First-principles data

crystal	space group	functional	result
anatase-type ZrO2	I41/amd	DFT-PBE	unit-cell volume (Z = 4) 175.1 Å³
titanium molybdenum silicide (Ti3MoSi2)	Fmm2	r²SCAN+SOC	volume of the unit cell (Z = 4) 361.0 Å³